First-principles data

LiScHfCoCu2Al3 (Pm) by PET-OMat-S (machine-learned potential) -> unit-cell volume 139.4 Å³, number of formula units Z 1
GaCuBeSe₃ (No. 9) by MACE-MPA-0+D3(BJ) (machine-learned potential) -> unit-cell volume (Z = 4) 479.8 Å³
IrNiSi2 (Pmn21) by optB88-vdW -> unit-cell volume 109.5 Å³, number of atoms in the cell 8, volume per atom 13.69 Å³
TiZr₂S₃H₃Cl₃ (No. 8) by rVV10 -> unit-cell volume 397.8 Å³, number of atoms in the cell 24
In₂SeS₂ (No. 141) by r2SCAN -> unit-cell volume 1972 Å³, number of atoms in the cell 80, volume per atom 24.65 Å³
FeCo2Pt3 (Cm) by EAM (force field) (remark: doubtful) -> unit-cell volume (Z = 2) 156.5 Å³
La2Fe2Zn3Bi (Cmcm) by PBE -> unit-cell volume 687.4 Å³, number of formula units Z 4
MoRuCoAl (Pmmm) by HSEsol -> unit-cell volume 52.94 Å³, number of atoms in the cell 4
Li₂FeVP₂O₈ (No. 11) by r2SCAN+U -> unit-cell volume (28 atoms) 291.5 Å³
Ru2Ag3As5 (Cmc21) by r2SCAN+rVV10 -> unit-cell volume 2765 Å³, number of formula units Z 16
Mg₂Sr₂SiGe (No. 46) by PBEsol -> unit-cell volume 1217 Å³, number of atoms in the cell 48, volume per atom 25.36 Å³
MnRhNiPb (F-43m) by PBE -> unit-cell volume 251.3 Å³, number of atoms in the cell 16
Ta (Im-3m) by HSE06 -> unit-cell volume 35.98 Å³, number of atoms in the cell 2
ZnHgTe₂ (No. 166) by PBEsol -> unit-cell volume (hexagonal axes) 298.6 Å³, number of formula units Z 3, volume per atom 24.88 Å³
PbZnSr₂S₄ (No. 10) by PET-OMAD-S (machine-learned potential) -> unit-cell volume (8 atoms) 191.5 Å³
Mg4NbSbAs6 (Cm) by r2SCAN -> unit-cell volume (24 atoms) 647.9 Å³
InV₂Se₂O₁₀ (No. 1) by PBE+U -> unit-cell volume 236.5 Å³, number of atoms in the cell 15, volume per atom 15.77 Å³
ordered Si₀.₇₅Ge₀.₂₅C (No. 38) by r2SCAN -> unit-cell volume 178.8 Å³, number of atoms in the cell 16
Al₂B₂As₃P (No. 6) by HSE06 -> unit-cell volume (Z = 1) 137.8 Å³
Ra₄AsP₃H₄ (No. 160) by r2SCAN -> unit-cell volume (hexagonal axes, 36 atoms) 995.1 Å³, volume per atom 27.64 Å³
ordered Ga₁.₅Al₀.₅O₃ (No. 8) by GFN1-xTB (tight binding) -> unit-cell volume 221.1 Å³, number of atoms in the cell 20, volume per atom 11.05 Å³
AuAgS (No. 11) by r2SCAN+rVV10 -> unit-cell volume (Z = 2) 131.3 Å³
CuAu-ordered GaInSb₂ by PBEsol -> unit-cell volume 126.2 Å³, number of formula units Z 1
LiNi3Cu3Sn (Amm2) by AM05 -> unit-cell volume (16 atoms) 194.0 Å³
Cd₃Se₂Te (No. 119) by Stillinger-Weber (force field) -> unit-cell volume 356.3 Å³, number of atoms in the cell 12
SnPAsO₆ (No. 149) by r2SCAN -> unit-cell volume 105.0 Å³, number of atoms in the cell 9, volume per atom 11.67 Å³
cubic barium chloride by PBEsol -> unit-cell volume (Z = 4) 376.9 Å³, volume per atom 31.41 Å³
Sr5Ca3N4Se (Cm) by HSE06 -> unit-cell volume (Z = 2) 666.3 Å³
SnAg₂K₂Se₄ (No. 21) by r2SCAN+rVV10 -> unit-cell volume 520.7 Å³, number of atoms in the cell 18
AlMn₂Ge (No. 107) by OFR2 -> unit-cell volume 105.6 Å³, number of formula units Z 2
Ni₂Pt₂GeSi₃ (No. 6) by MS2 -> unit-cell volume 108.9 Å³, number of formula units Z 1, volume per atom 13.62 Å³
CsLiZnSe2 (I-4m2) by WC -> unit-cell volume (Z = 2) 250.6 Å³, volume per atom 25.06 Å³